Computed values

We ran r2SCAN+U on Ba3CrTa2O9 [C2/m] and found that its shear modulus μ is 80.0 GPa, its Young's modulus is 202 GPa, its ν is 0.26, its ρ$_{calc}$ is 7.68 g/cm3, its bulk modulus is 138 GPa and its universal anisotropy factor A$_{U}$ is 0.22.

We ran DFT (r2SCAN) on SnZr$_{2}$P [R3m] and found that its shear modulus μ is 38.4 GPa, its Young's modulus is 103 GPa, its ν is 0.35, its ρ$_{calc}$ is 6.50 g/cm3, its bulk modulus is 110 GPa and its universal anisotropy factor A$_{U}$ is 3.2.

When ZnCoBaAs$_{2}$ [I$\bar{4}$m2] is calculated with DFT-PBEsol, the shear modulus μ is 29 GPa and the Young's modulus is 75 GPa.

We ran DFT (r2SCAN) on VSrN$_{2}$ [P2$_{1}$/c] and found that its shear modulus μ is 37.2 GPa, its Young's modulus is 98.9 GPa, its ν is 0.33, its ρ$_{calc}$ is 4.63 g/cm3, its bulk modulus is 92.3 GPa and its universal anisotropy factor A$_{U}$ is 1.6.

When LiNpRh2 [Fm-3m] is calculated with DFT (r2SCAN), the shear modulus μ is 23 GPa and the Young's modulus is 65 GPa.

When W2MoO9 [P-1] is calculated with r2SCAN+U, the shear modulus μ is 47 GPa and the Young's modulus is 118 GPa.

When Al$_{3}$PtPd$_{3}$Ge [R3] is calculated with DFT (r2SCAN), the shear modulus μ is 69.5 GPa, the Young's modulus is 184 GPa, the ν is 0.32, the ρ$_{calc}$ is 9.50 g/cm3, the bulk modulus is 172 GPa and the universal anisotropy factor A$_{U}$ is 0.05.

We ran r2SCAN+rVV10 on C$_{10}$H$_{4}$I$_{2}$O$_{3}$ [P$\bar{1}$] and found that its shear modulus μ is 6.9 GPa, its Young's modulus is 17.9 GPa, its ν is 0.29, its ρ$_{calc}$ is 2.83 g/cm3, its bulk modulus is 13.2 GPa and its universal anisotropy factor A$_{U}$ is 4.7.

When AlIn$_{3}$N$_{4}$ [Pmn2$_{1}$] is calculated with DFT (r2SCAN), the shear modulus μ is 71 GPa and the Young's modulus is 185 GPa.

We ran DFT (r2SCAN) on MnSi$_{4}$P$_{4}$ [P1] and found that its shear modulus μ is 85.7 GPa, its Young's modulus is 205 GPa, its ν is 0.20, its ρ$_{calc}$ is 3.28 g/cm3, its bulk modulus is 112 GPa and its universal anisotropy factor A$_{U}$ is 0.53.

We ran DFT (r2SCAN) on Mo$_{2}$Pr$_{2}$C$_{3}$ [P2$_{1}$/c] and found that its shear modulus μ is 65.2 GPa, its Young's modulus is 171 GPa, its ν is 0.31, its ρ$_{calc}$ is 7.52 g/cm3, its bulk modulus is 151 GPa and its universal anisotropy factor A$_{U}$ is 0.36.

We ran r2SCAN+rVV10 on Sr2ZnBiAs [P2_1/m] and found that its shear modulus μ is 18.5 GPa, its Young's modulus is 47.1 GPa, its ν is 0.27, its ρ$_{calc}$ is 5.53 g/cm3, its bulk modulus is 32.6 GPa and its universal anisotropy factor A$_{U}$ is 1.2.

We ran DFT (r2SCAN) on HfPtAu [P4/nmm] and found that its shear modulus μ is 72.1 GPa, its Young's modulus is 192 GPa, its ν is 0.33, its ρ$_{calc}$ is 17.8 g/cm3, its bulk modulus is 187 GPa and its universal anisotropy factor A$_{U}$ is 1.1.

When C$_{6}$H$_{18}$FeHgN$_{4}$S$_{5}$Sb$_{2}$ [P$\bar{1}$] is calculated with r2SCAN+rVV10, the shear modulus μ is 8.3 GPa, the Young's modulus is 21.6 GPa, the ν is 0.30, the ρ$_{calc}$ is 3.12 g/cm3, the bulk modulus is 18.3 GPa and the universal anisotropy factor A$_{U}$ is 1.1.

When Mg$_{2}$BaP$_{2}$ [P$\bar{3}$m1] is calculated with r2SCAN+rVV10, the shear modulus μ is 41.6 GPa, the Young's modulus is 100 GPa, the ν is 0.20, the ρ$_{calc}$ is 3.31 g/cm3, the bulk modulus is 56.2 GPa and the universal anisotropy factor A$_{U}$ is 0.19.

We ran DFT (r2SCAN) on Sn$_{3}$Zr$_{5}$Mg [P6$_{3}$/mcm] and found that its shear modulus μ is 48.0 GPa, its Young's modulus is 125 GPa, its ν is 0.30, its ρ$_{calc}$ is 7.05 g/cm3 and its bulk modulus is 105 GPa.